Computed values

rhombohedral AlInMgO$_{4}$ (space group #160) by PBE+D4+U → unit-cell volume (hexagonal axes, Z = 3) 236.8 Å³
cubic B$_{12}$Mg (space group #225) by DFT (r2SCAN) → unit-cell volume (52 atoms) 408.7 Å³